DFT results

| formula | space group | functional | result |
|---|---|---|---|
| AlSi$_{12}$C$_{12}$NH | P-3m1 | r²SCAN | total spin moment 0.00 μB/formula unit |
| Gd$_{3}$Co$_{7}$B$_{2}$ (gadolinium cobalt boride) | R-3m | r²SCAN | total magnetic moment 16.43 μB per formula unit |
| InGeSe | R-3m | HSE06+D3 | magnetic moment 0.00 μB per formula unit |
| LiBa$_{2}$SbTe | P-6m2 | r2SCAN+rVV10 | magnetic moment 0.00 μB per formula unit |